Simulation summary

TiSi2O5 in P-1 was studied in r2SCAN+U, where its unit cell volume (Z = 6) equals 612.0 Å³.

Within rVV10, Sn2SiS2Se4 in P3m1 is found to have a unit cell volume of 218.4 Å³, a number of formula units Z of 1 and a volume per atom of 24.26 Å³.